Computed values

We ran DFT-r2SCAN on the Lu-Ir compound LuIr2 in Fd-3m, cubic and found that its ε″ (interband, 0.5 eV) is 74, its ε″ (interband, 0.75 eV) is 76, its ε″ (interband, 1 eV) is 70, its ε″ (interband, 1.25 eV) is 49, its ε″ (interband, 1.5 eV) is 38 and its ε″ (interband, 2 eV) is 39.
When the Ge_In defect in In2GeS4 in Pnma, orthorhombic (4c site (0.12, 0.25, 0.64), most favorable growth conditions for this defect) is calculated with r²SCAN with HSE06 band edges (remark: further charges may be stable), the formation energy for E_F in the middle of the band gap is 0.53 eV.
When Sc3S4 in Cmmm is calculated with DFT-r2SCAN, the small-sphere absorption in water over the 400–700 nm range is 3.7 μm²/μm³ and the small-sphere absorption in water over the 700–1350 nm range is 20 μm²/μm³.
When Ba2ZnBi2(011) covered by DyH2(110) is calculated with r²SCAN+rVV10 (remark: this method failed a lab check: work of separation), the interface separation energy is 0.996 J/m².
When Ca3TaO4 in P2/c is calculated with WC, the near-Fermi-level density of states (DOS, window half-width ≈ 0.4 eV) is 0.156 states/eV per atom.
When the Y-Re-Al compound Y2Re3Al in P63/mmc, hexagonal is calculated with DFT-r2SCAN, the mean Y Bader volume is 14.5 Å³, the mean Re Bader volume is 24.2 Å³ and the mean Al Bader volume is 10.0 Å³.
When the Ca-Ir-Rh compound CaIrRh in Imma, orthorhombic is calculated with DFT-HSE06, the lowest optical phonon frequency at Γ (imaginary shown as negative) is 47.73 cm^-1.
We ran r²SCAN+rVV10 on (NH4)2TcCl6 in Fm-3m, cubic and found that its energy above the ground-state hull is 0.0 meV/atom, its crystal binding energy relative to isolated atoms is 3.37 eV per atom and its density is 2.47 g/cm3.